tetragonal Ta$_2$MnFe (P4/mmm, No. 123) | MGGAC | electronic DOS in a window of about ±0.2 eV centered on the Fermi energy: 0.566 states/eV per atom | mean Fermi velocity ⟨v$_F$⟩: 3.864 10⁵ m/s | spin polarization near the Fermi level: 59.50 % | maximum site-projected spin moment: 1.475 μB
crystalline CuIr electrode on HfO$_2$, interfacial oxygen 4.5 nm⁻² | r2SCAN (remark: a learned potential made the glass) | electrode work function (WF) after interface cleavage: 6.083 eV | W$_{sep}$ (unrelaxed): 1.911 J/m^2
PbAmI4 (C2/m) | r2SCAN+rVV10 | intralayer electron effective mass: 0.40 mₑ | n-type DOS effective mass: 0.71 mₑ | N$_C$ (300 K): 1.5e+19 per cm³ | energy of the next same-spin conduction band above the lowest conduction band: 0.04 eV | valence-band hole effective mass: 2.9 mₑ | m$_h$* (∥ layers): 2.0 mₑ
trigonal In$_6$N$_3$PAs$_2$ (P31m, No. 157) | OFR2 | electronic DOS in a window of about ±0.4 eV centered on the Fermi energy: 0.142 states/eV per atom
monoclinic BiCrO$_4$F (C2/m, No. 12) | r2SCAN | electron polaron coupling constant α: 5.86 | valence-band Fröhlich constant: 5.23 | polaron binding energy for holes: 254 meV | average ħω_LO: 45 meV
trigonal Pd$_2$Ga$_2$Al (P$\bar{3}$m1, No. 164) | PET-OMat-S (machine-learned potential) | frequency of the lowest Γ-point optical mode (negative values denote imaginary frequencies): 99.71 cm^-1
MnPtAsO6 (C2/c) | HSE06 | calculated electronic band gap: 1.19 eV
chalcopyrite AgGaSe$_2$ (I$\bar{4}$2d, No. 122) | r2SCAN | electron polaron coupling constant α: 0.257 | e⁻ polaron binding energy: 6.6 meV | e⁻ polaron eff. mass: 0.10 mₑ | valence-band Fröhlich constant: 0.538 | polaron binding energy for holes: 14 meV | average ħω_LO: 26 meV
La2Ni2SbAs (P-6m2) | r2SCAN | unscreened plasma frequency: 2.49 eV | RMS Fermi velocity: 3.82 ×10⁵ m/s | resistivity–mean free path product (ρλ): 32.1 ×10⁻¹⁶ Ω m² | smallest intraband plasma frequency: 1.42 eV | plasma frequency along the direction where it is highest: 2.88 eV | ρλ product along the best axis: 24.9 ×10⁻¹⁶ Ω m²
triclinic C$_{24}$H$_{20}$N$_4$O$_4$ (P$\bar{1}$, No. 2) | r2SCAN+rVV10 | K/G: 2.62 | longitudinal elastic wave velocity (v$_l$): 4.16 km s⁻¹ | transverse elastic wave velocity v$_t$: 2.10 km s⁻¹ | average sound speed v$_{avg}$: 2.35 km s⁻¹ | Θ$_D$: 334 K | minimum lattice thermal conductivity: 1.1 W/(m·K)
orthorhombic Ca$_5$Ga$_2$As$_6$ (Pbam, No. 55) | r2SCAN + spin-orbit coupling (remark: The undoped crystal's own electrons and holes change the coefficient by 10 μV/K or more up to 10¹⁹ per cm³ at 600 K and up to 10²⁰ at 900 K, and the second set's often at heavier doping and lower temperature too. Those values, of which some even have their sign reversed, hang on the gap, and on giving electrons and holes the same relaxation time. r2SCAN usually makes a gap too narrow. HSE06 gives these bands a gap of 0.69 eV) | σ$_{cc}$/τ at zero doping and T = 300 K: 0.0054 ×10¹⁸ per Ω m s | σ$_{cc}$/τ at zero doping and T = 600 K: 0.53 ×10¹⁸ per Ω m s | σ$_{cc}$/τ at zero doping and T = 900 K: 2.9 ×10¹⁸ per Ω m s
monoclinic HfO$_2$, Zr incorporated on the Hf sublattice next to Sc incorporated on the Hf sublattice | r2SCAN | lowest energy found relative to the nearest-neighbour configuration for defects 4.54 Å apart in charge state -1: 0.01 eV
ZrNCl monolayer on a Pd(111) electrode | r2SCAN+rVV10 with HSE06 band edges (remark: this method failed a lab check: a barrier's change between two contacts, against spectra) | n-type Schottky barrier height: 0.207 eV | p-type Schottky barrier height: 2.675 eV
monoclinic LaSbS$_2$Br$_2$ (P2$_1$/c, No. 14) | r2SCAN+rVV10 | single-crystal elastic constant C44: 13.2 GPa | single-crystal elastic constant C55: 13.3 GPa | single-crystal elastic constant C66: 23.3 GPa | single-crystal elastic constant C15: -0.9 GPa | single-crystal elastic constant C25: 0.4 GPa | single-crystal elastic constant C35: -0.3 GPa
orthorhombic Rh$_5$In$_3$ (Cmmm, No. 65) | r2SCAN | formation energy: -0.32 eV per atom
orthorhombic Sn$_2$H$_6$Cl$_5$SeTa (Cmc2$_1$, No. 36) | r2SCAN+D3(BJ) | formation energy: -0.58 eV per atom